Calculated properties

crystal, symmetry, case, theory, remark, result
monoclinic thulium(III) sulfide, "P2₁/m, monoclinic", strontium substitutional on thulium, "r2SCAN, against HSE06's band edges", 4f levels left out, acceptor ionization energy 0.20 eV; ionisation energy of the defect's deepest level with respect to the closer band edge 0.20 eV
rhombohedral GaInPdBa, "R3m, rhombohedral", -, r2SCAN, -, Drude plasma frequency 4.36 eV; root-mean-square Fermi velocity 5.02 ×10⁵ m/s; resistivity–mean free path product (ρλ) 15.5 ×10⁻¹⁶ Ω m²; minimum unscreened plasma frequency 3.10 eV; largest principal plasma frequency 4.87 eV; ρ × λ (best axis) 13.9 ×10⁻¹⁶ Ω m²
tetragonal MgBa₂S₂I₂, "I4/mmm, tetragonal", -, N12, -, mean clamped-ion dielectric constant 4.697; n∞ (orientational average) 2.167; signed birefringence (nε − nω) 0.019
SrAu2Zn6, P4/mmm, -, r2SCAN, -, strontium electric field gradient (Vzz) 4.28 ×10²¹ V/m²; strontium electric field gradient (EFG) asymmetry parameter 0.00; absolute value of eQV_zz/h at the strontium nucleus 31.6 MHz; highest pure quadrupole resonance frequency of strontium 5.26 MHz